Calculated properties

| crystal | functional | remark | density [g/cm³] | Young's modulus [GPa] | mean coordination of the cations | mean bond length [Å] | formation energy [eV/atom] |
|---|---|---|---|---|---|---|---|
| amorphous 61.1ZnO–19.8In2O3–19.2MgO (mol%) | r²SCAN+rVV10 | a learned potential made the glass | 5.654 | 100.848 | 4.659 | 2.056 | -1.800 |